Simulation summary

[r²SCAN with HSE06 band edges] tetragonal KNa2O2H (space group I4mm), substitutional Mg impurity at the Na site, under the most favorable growth conditions for the defect: formation energy with Fermi level at valence band top (charge +1) = -1.71 eV, formation energy with Fermi level at valence band top (charge 0) = 2.09 eV
[r²SCAN+rVV10 with HSE06 band edges] triclinic ScPSe3S (space group P-1), H interstitial, under the most favorable growth conditions for the defect: formation energy with Fermi level at valence band top (charge +1) = 0.26 eV, formation energy with Fermi level at valence band top (charge 0) = 2.20 eV, formation energy with Fermi level at valence band top (charge -1) = 2.87 eV
[r²SCAN+rVV10 with HSE06 band edges] B1 PbS, substitutional Tl impurity at the Pb site, under the most favorable growth conditions for the defect: formation energy with Fermi level at valence band top (charge 0) = 0.17 eV, formation energy with Fermi level at valence band top (charge -1) = 0.17 eV
[r²SCAN with HSE06 band edges] cubic Ga4As3P (space group P-43m), vacant P site, under the most favorable growth conditions for the defect (remark: further charges may be stable): formation energy with Fermi level at valence band top (charge -3) = 6.58 eV
[r²SCAN with HSE06 band edges] monoclinic Zr3Ca2O8 (space group C2/m), vacant Ca site, under the most favorable growth conditions for the defect (remark: further charges may be stable): formation energy with Fermi level at valence band top (charge +3) = 1.55 eV, formation energy with Fermi level at valence band top (charge +2) = 2.72 eV, formation energy with Fermi level at valence band top (charge +1) = 4.17 eV, formation energy with Fermi level at valence band top (charge 0) = 5.47 eV, formation energy with Fermi level at valence band top (charge -1) = 6.16 eV, formation energy with Fermi level at valence band top (charge -2) = 7.61 eV
[r²SCAN with HSE06 band edges] monoclinic MgTi2O10P2 (space group P2_1/c), vacant Ti site, under the most favorable growth conditions for the defect: formation energy with Fermi level at valence band top (charge +4) = 3.18 eV, formation energy with Fermi level at valence band top (charge +3) = 2.88 eV, formation energy with Fermi level at valence band top (charge +1) = 4.88 eV, formation energy with Fermi level at valence band top (charge -1) = 9.10 eV, formation energy with Fermi level at valence band top (charge -2) = 11.62 eV, formation energy with Fermi level at valence band top (charge -3) = 14.84 eV
[r²SCAN with HSE06 band edges] cubic Y2C3O9 (space group I2_13), substitutional Co impurity at the Y site, under the most favorable growth conditions for the defect (remark: further charges may be stable): formation energy with Fermi level at valence band top (charge -2) = 10.74 eV
[r²SCAN+rVV10 with HSE06 band edges] rhombohedral PtS2 (space group R-3m), substitutional O impurity at the S site, under the most favorable growth conditions for the defect: formation energy with Fermi level at valence band top (charge 0) = 1.25 eV, formation energy with Fermi level at valence band top (charge -1) = 3.08 eV
[r²SCAN with HSE06 band edges] triclinic ZrCaGeO5 (space group P-1), substitutional Al impurity at the Zr site, at (0, 0, 0) on Wyckoff site 1a, growth optimized to form this defect (remark: further charges may be stable): formation energy with Fermi level at valence band top (charge 0) = 1.73 eV, formation energy with Fermi level at valence band top (charge -1) = 3.55 eV
[r²SCAN with HSE06 band edges] ZrO2 (space group Pca21), Cr on Zr's site, in the growth that favours it most: formation energy with Fermi level at valence band top (charge +2) = -1.08 eV, formation energy with Fermi level at valence band top (charge +1) = -0.12 eV, formation energy with Fermi level at valence band top (charge 0) = 1.40 eV, formation energy with Fermi level at valence band top (charge -1) = 3.48 eV, formation energy with Fermi level at valence band top (charge -2) = 7.92 eV
[r²SCAN with HSE06 band edges] triclinic Mg2B2O5, substitutional C impurity at the O site, 2i, frac. coords. 0.06 0.86 0.3, growth conditions minimizing the defect's E_form (remark: further charges may be stable): formation energy with Fermi level at valence band top (charge +1) = 1.68 eV, formation energy with Fermi level at valence band top (charge 0) = 3.80 eV, formation energy with Fermi level at valence band top (charge -1) = 6.93 eV
[r²SCAN with HSE06 band edges] brookite (TiO2), Li interstitial, under the most favorable growth conditions for the defect (remark: further charges may be stable): formation energy with Fermi level at valence band top (charge +1) = -3.09 eV
[r²SCAN with HSE06 band edges] monoclinic SnHgCu2SeS3 (space group Cm), vacant Cu site, under the most favorable growth conditions for the defect: formation energy with Fermi level at valence band top (charge 0) = 0.81 eV, formation energy with Fermi level at valence band top (charge -1) = 0.86 eV
[r²SCAN+rVV10 with HSE06 band edges] alpha-GeTe (space group R3m), interstitial N, in the growth that favours it most: formation energy with Fermi level at valence band top (charge 0) = 3.19 eV, formation energy with Fermi level at valence band top (charge -3) = 3.75 eV
[r²SCAN+rVV10 with HSE06 band edges] 2H-MoS2, substitutional Mn impurity at the Mo site, under the most favorable growth conditions for the defect: formation energy with Fermi level at valence band top (charge +1) = 1.35 eV, formation energy with Fermi level at valence band top (charge 0) = 1.58 eV, formation energy with Fermi level at valence band top (charge -1) = 2.40 eV, formation energy with Fermi level at valence band top (charge -2) = 3.80 eV
[r²SCAN+rVV10 with HSE06 band edges] Ga2SbSe4 (space group P4/nnc), Br on Se's site, in the growth that favours it most: formation energy with Fermi level at valence band top (charge +1) = -0.34 eV, formation energy with Fermi level at valence band top (charge -1) = 3.31 eV, formation energy with Fermi level at valence band top (charge -2) = 4.88 eV, formation energy with Fermi level at valence band top (charge -3) = 6.44 eV
[r²SCAN with HSE06 band edges] monoclinic Mg2Ge3O8 (space group C2/m), substitutional N impurity at the O site, 4i, frac. coords. 0.1 0 0.37, growth conditions minimizing the defect's E_form (remark: further charges may be stable): formation energy with Fermi level at valence band top (charge 0) = 3.02 eV, formation energy with Fermi level at valence band top (charge -1) = 5.45 eV
[r²SCAN with HSE06 band edges] α-TeO2 (space group P41212), Ho on Te's site, in the growth that favours it most: formation energy with Fermi level at valence band top (charge -1) = 3.12 eV
[r²SCAN with HSE06 band edges] rhombohedral CdCN2 (space group R-3m), N-on-Cd antisite defect, Δμ from equilibrium with the host's decomposition products: formation energy with Fermi level at valence band top (charge +1) = 4.94 eV, formation energy with Fermi level at valence band top (charge -1) = 5.19 eV
[r²SCAN with HSE06 band edges] Na2MgSi5O12 (space group P2/c), Ca on Na's site, site 2f at 0.5 0.46 0.25, in the growth that favours it most (remark: further charges may be stable): formation energy with Fermi level at valence band top (charge +1) = -3.61 eV, formation energy with Fermi level at valence band top (charge -1) = 8.33 eV
[r²SCAN with HSE06 band edges] FeGa3 (space group P42/mnm), Ge on Ga's site, site 8j at 0.34 0.34 0.26, in the growth that favours it most: formation energy with Fermi level at valence band top (charge +1) = -0.45 eV, formation energy with Fermi level at valence band top (charge 0) = 0.40 eV
[r²SCAN+rVV10 with HSE06 band edges] trigonal Bi2Cs3Br9 (space group P-3m1), H interstitial, under the most favorable growth conditions for the defect (remark: further charges may be stable): formation energy with Fermi level at valence band top (charge +1) = 0.22 eV, formation energy with Fermi level at valence band top (charge -1) = 3.79 eV
[r²SCAN with HSE06 band edges] orthoenstatite MgSiO3, H interstitial, under the most favorable growth conditions for the defect: formation energy with Fermi level at valence band top (charge +1) = -1.99 eV, formation energy with Fermi level at valence band top (charge -1) = 7.10 eV
[r²SCAN with HSE06 band edges] orthorhombic InLa3O6 (space group Cmc2_1), O self-interstitial, under the most favorable growth conditions for the defect: formation energy with Fermi level at valence band top (charge +2) = 0.25 eV, formation energy with Fermi level at valence band top (charge +1) = 0.90 eV, formation energy with Fermi level at valence band top (charge 0) = 1.80 eV, formation energy with Fermi level at valence band top (charge -1) = 4.06 eV, formation energy with Fermi level at valence band top (charge -2) = 5.97 eV
[r²SCAN+rVV10 with HSE06 band edges] chalcopyrite-ordered GaInAs2, substitutional Si impurity at the Ga site, under the most favorable growth conditions for the defect (remark: further charges may be stable): formation energy with Fermi level at valence band top (charge +1) = -0.37 eV, formation energy with Fermi level at valence band top (charge 0) = 0.48 eV
[r²SCAN with HSE06 band edges] orthorhombic GaLaO3 (space group Pnma), H interstitial, under the most favorable growth conditions for the defect: formation energy with Fermi level at valence band top (charge +1) = -1.17 eV, formation energy with Fermi level at valence band top (charge -1) = 7.16 eV
[r²SCAN with HSE06 band edges] monoclinic HgCu2SiTe2S2 (space group C2), vacant Te site, under the most favorable growth conditions for the defect: formation energy with Fermi level at valence band top (charge +2) = 1.39 eV, formation energy with Fermi level at valence band top (charge 0) = 1.04 eV, formation energy with Fermi level at valence band top (charge -1) = 1.87 eV, formation energy with Fermi level at valence band top (charge -2) = 3.04 eV
[r²SCAN with HSE06 band edges] orthorhombic Ba5Si2N6 (space group P2_12_12_1), N self-interstitial, Δμ from equilibrium with the host's decomposition products: formation energy with Fermi level at valence band top (charge -1) = 3.14 eV, formation energy with Fermi level at valence band top (charge -2) = 5.84 eV
[r²SCAN with HSE06 band edges] beta-RuP4, H interstitial, under the most favorable growth conditions for the defect: formation energy with Fermi level at valence band top (charge +1) = 0.75 eV, formation energy with Fermi level at valence band top (charge -1) = 3.26 eV
[r²SCAN+rVV10 with HSE06 band edges] orthorhombic As2SO6 (space group P2_12_12), substitutional Cl impurity at the O site, 4c site (0.12, 0.09, 0.37), most favorable growth conditions for this defect: formation energy with Fermi level at valence band top (charge +1) = -0.65 eV, formation energy with Fermi level at valence band top (charge -1) = 4.12 eV
[r²SCAN with HSE06 band edges] orthorhombic SnSrO3 (space group Pnma), vacant O site, 4c site (0.49, 0.25, 0.57), most favorable growth conditions for this defect (remark: further charges may be stable): formation energy with Fermi level at valence band top (charge +2) = -3.71 eV, formation energy with Fermi level at valence band top (charge +1) = -1.20 eV, formation energy with Fermi level at valence band top (charge 0) = 1.51 eV
[r²SCAN with HSE06 band edges] orthorhombic ZnMg2SeS2 (space group Cmc2_1), substitutional Al impurity at the Zn site, under the most favorable growth conditions for the defect (remark: further charges may be stable): formation energy with Fermi level at valence band top (charge +1) = -2.45 eV, formation energy with Fermi level at valence band top (charge -1) = 5.09 eV